DFT results

formula	space group	case	theory	remark	result	observed
melt-quenched amorphous (Al2O3)0.205(GeO2)0.373(SiO2)0.361(SrO)0.06	-	-	r2SCAN with HSE06's shift	a learned potential made the glass	calculated Tauc gap 5.054 eV; n at 633 nm 1.610	-
Zn2AlO2N	Cmc21	-	a search for surface states (r2SCAN)	-	surface band gap (semilocal DFT) 2.16 eV	-
HfZr5In2	Pbam	-	r²SCAN	-	E_form -0.28 eV/atom	-
Cu3Sn	P63/mmc	-	r²SCAN	-	average linear thermal expansion coefficient at 300 K 19.2 ppm/K; direction-averaged linear thermal expansivity at 300 K from a full quasi-harmonic calculation 22.0 ppm/K; electronic contribution to the thermal expansion coefficient 0.1 ppm/K; Gruneisen constant at 300 K 2.41; (∂P/∂T)_V at 300 K 6.8 MPa/K; ZPE-induced relative change in equilibrium volume 0.54 % of volume	Cu3Sn (orthorhombic, Cmcm): linear thermal expansion coefficient 19 10⁻⁶/K (298 to 333 K)
cubic perovskite CsCdBr3	-	-	r2SCAN+rVV10	-	K/G 2.06; longitudinal wave velocity 3.30 km/s; vt 1.79 km/s; Debye sound velocity vD 2.00 km/s; characteristic Debye temperature Θ 185 K; amorphous limit of the lattice thermal conductivity 0.37 W/m·K	-
CeAmZr2O7	Imma	-	r2SCAN+U	-	magnetic moment per atom 0.64 Bohr magnetons per atom	-
CdCo2F6	P-31m	(11-20) surface, slab thickness = 10.3 Å	HISS	-	surface electron affinity 3.59 eV	-
Ca2Ta2O7	C2/m	Cl incorporated on the O sublattice, on the 8j site with fractional coordinates 0.23, 0.16, 0.21	r2SCAN with HSE06 band edges	-	charge-state transition level (1+/0) referenced to the VBM 4.30 eV; donor ionization energy (1+/0) 1.95 eV; acceptor ionization energy (0/1-) 5.37 eV; charge-state transition level (0/1-) under the CBM 0.88 eV	-
TiV2Ni	P4mm	-	r2SCAN+SOC	-	orbital moment μL of Ti for spins parallel to the c axis -0.003 μB; Ti orbital moment for magnetization along the a axis -0.001 μB	-
SrGeOSe2	P212121	-	r²SCAN	-	modulus of the germanium nuclear quadrupole coupling e²Qq/h 28.7 MHz; highest NQR transition frequency for Ge 4.50 MHz; Vzz at the O nucleus 10.4 ×10²¹ V/m²; quadrupole asymmetry parameter for oxygen 0.68; modulus of the oxygen nuclear quadrupole coupling e²Qq/h 6.43 MHz; highest NQR transition frequency for O 1.79 MHz	-
Sc3Mg3Rh2	P-62m	-	r²SCAN	-	average Bader charge of Sc 1.39 e; average Bader charge of Mg 0.75 e; average Bader charge of Rh -3.22 e	-
GeSe2	I-42d	(001) in-plane biaxial strain of +2.4%	GW (G0W0 from HSE06)	-	calculated smallest direct gap 3.448 eV	unstrained GeSe2 (P21/c): band gap 2.5 eV (crystalline)